{"formula": "CuAl3O6", "sg": "R3", "xc": "DFT-r2SCAN", "volume of the unit cell (hexagonal axes, Z = 3) [Å³]": 262.2, "volume per atom [Å³]": 8.740}
{"formula": "PtIr2Te6", "sg": "C2/m", "xc": "r2SCAN+rVV10", "unit-cell volume (18 atoms) [Å³]": 442.4}
{"formula": "LaCoSiN", "sg": "P4/nmm", "xc": "DFT-r2SCAN", "cell volume V (Z = 2) [Å³]": 142.5}
{"formula": "PbCeV2O8", "sg": "I-4m2", "xc": "DFT-r2SCAN", "unit cell volume [Å³]": 349.9, "number of formula units Z": 2}
{"formula": "Er2Sn2SiTe", "sg": "Cmcm", "xc": "DFT-r2SCAN", "unit cell volume [Å³]": 599.3, "number of formula units Z": 4}
{"formula": "AgGaSeS", "sg": "I212121", "xc": "MACE-MPA-0 (machine-learned potential)", "unit cell volume (16 atoms) [Å³]": 383.2}
{"formula": "CdMg2SSe2", "sg": "Imm2", "xc": "DFT-PBEsol", "cell volume [Å³]": 306.6, "number of atoms in the cell": 12, "volume per atom [Å³]": 25.55}
{"formula": "VCuAl", "sg": "Imma", "xc": "DFT-r2SCAN", "volume of the conventional unit cell [Å³]": 157.8, "number of atoms in the cell": 12}
{"formula": "TaW2MoTcO15", "sg": "R3c", "xc": "DFT-r2SCAN", "volume of the unit cell (hexagonal axes) [Å³]": 1597, "number of atoms in the cell": 120}
{"formula": "Sn4SeTe3", "sg": "P4/mmm", "xc": "DFT-r2SCAN", "unit cell volume [Å³]": 249.1, "number of formula units Z": 1}
{"formula": "TaNbMo", "sg": "I4/mmm", "xc": "DFT-HSE06", "volume of the unit cell (24 atoms) [Å³]": 407.1}
{"formula": "Sc3AlN4", "sg": "Pmmm", "xc": "MACE-MPA-0 (machine-learned potential)", "unit cell volume [Å³]": 86.52, "number of atoms in the cell": 8}
{"formula": "Pb2SSe", "sg": "P4/mmm", "xc": "rev-vdW-DF2", "unit cell volume [Å³]": 111.8, "number of formula units Z": 1}
{"formula": "Cs2Te", "sg": "Pnma", "xc": "PET-MAD-S 1.6 (machine-learned potential)", "volume of the conventional unit cell (12 atoms) [Å³]": 630.5}
{"formula": "ZrVWC2", "sg": "R3m", "xc": "DFT-PBEsol", "conventional cell volume (hexagonal axes, 15 atoms) [Å³]": 180.0}
{"formula": "Sb", "sg": "Cmce", "xc": "PBE+D3(BJ)", "conventional cell volume (8 atoms) [Å³]": 237.6, "volume per atom [Å³]": 29.70}
{"formula": "Ni12SnSb3", "sg": "P4/mmm", "xc": "DFT-r2SCAN", "cell volume V (Z = 1) [Å³]": 201.0}
{"formula": "In3Al2P5", "sg": "I-4m2", "xc": "MACE-MPA-0+D3(BJ) (machine-learned potential)", "volume of the conventional unit cell [Å³]": 469.0, "number of formula units Z": 2}
{"formula": "Y3IrO7", "sg": "Cmcm", "xc": "DFT-r2SCAN", "unit cell volume (Z = 4) [Å³]": 569.4}
{"formula": "SnPt3S8", "sg": "C2/m", "xc": "BEEF-vdW", "remark": "doubtful: it relaxed to a cell whose proportions differ from the given one's by over 8%", "cell volume (Z = 2) [Å³]": 539.8, "volume per atom [Å³]": 22.49}
{"formula": "InAlPSb", "sg": "P3m1", "xc": "DFT-r2SCAN", "volume of the conventional unit cell [Å³]": 110.0, "number of formula units Z": 1}
{"formula": "ScSnSbTe4", "sg": "R3m", "xc": "SCAN+rVV10", "volume of the conventional unit cell (hexagonal axes) [Å³]": 658.2, "number of formula units Z": 3, "volume per atom [Å³]": 31.34}
{"formula": "mackinawite (FeS)", "sg": "P4/nmm", "xc": "BEEF-vdW", "volume of the conventional unit cell [Å³]": 75.76, "number of formula units Z": 2}
{"formula": "Ru2TiSb", "sg": "I4/mmm", "xc": "DFT-r2SCAN", "unit cell volume (8 atoms) [Å³]": 123.7}